C8H8Br2CoN2S2 [C2/c]; r²SCAN+rVV10; mean Bader effective charge QB of N -1.29 e; mean Bader effective charge QB of H 0.28 e; mean Bader effective charge QB of Co 0.95 e; mean Bader effective charge QB of C 0.08 e; mean Bader effective charge QB of S -0.03 e; mean Bader effective charge QB of Br -0.61 e
PdSn2 [I41/acd]; r2SCAN; unscreened intraband plasma energy 4.98 eV; minimum unscreened plasma energy over polarizations 3.72 eV; lowest bulk plasmon energy 13.82 eV; plasmonic figure of merit −ε′/ε″ at 633 nm 0.09; solar absorptance at zero transmittance 34 %; visible light transmission (VLT) through a 10 nm film 13 %